Within r2SCAN with spin–orbit coupling, triclinic C5H6O4 [P-1, #2] is found to have a bandgap (r2SCAN, SOC included) of 4.14 eV.
Ag10Si4O13 [P-1] was studied in r2SCAN with spin–orbit coupling, where its bandgap (r2SCAN, SOC included) equals 0.66 eV.
trigonal Na3TlTe2O6 [P-3, #147] was studied in r2SCAN with spin–orbit coupling, where its bandgap (r2SCAN, SOC included) equals 2.91 eV.
Within r2SCAN with spin–orbit coupling, trigonal K3HBr2 [P-3m1, #164] is found to have a bandgap (r2SCAN, SOC included) of 4.08 eV.
monoclinic ordered TiPtSn0.5Si0.5 [Pm, #6] was studied in r2SCAN with spin–orbit coupling, where its bandgap (r2SCAN, SOC included) equals 0.88 eV.
Within r2SCAN with spin–orbit coupling, triclinic C20H22N8Pd [P-1, #2] is found to have a bandgap (r2SCAN, SOC included) of 2.31 eV.
Within r2SCAN with spin–orbit coupling, Hg3Se2Br2 [C2/m] is found to have a bandgap (r2SCAN, SOC included) of 1.74 eV. As measured, Hg3Se2Br2 (C2/m) has a band gap of 2.22 eV (direct).
Within r2SCAN with spin–orbit coupling, Ga2SbAs [I-42d] is found to have a bandgap (r2SCAN, SOC included) of 0.55 eV. In the lab, GaAs0.5Sb0.5 (alloy, F-43m) shows a band gap of 0.81 eV.
Within r2SCAN with spin–orbit coupling, kieserite-type MgSeO4·H2O is found to have a bandgap (r2SCAN, SOC included) of 4.56 eV.
Within r2SCAN with spin–orbit coupling, monoclinic V3AsO9 [Cc, #9] is found to have a bandgap (r2SCAN, SOC included) of 2.47 eV.
Within r2SCAN with spin–orbit coupling, monoclinic Al2GaLi3O6 [C2/m, #12] is found to have a bandgap (r2SCAN, SOC included) of 6.16 eV.
Within r2SCAN with spin–orbit coupling, orthorhombic Hg2RbF [Cmcm, #63] is found to have a bandgap (r2SCAN, SOC included) of 0.41 eV.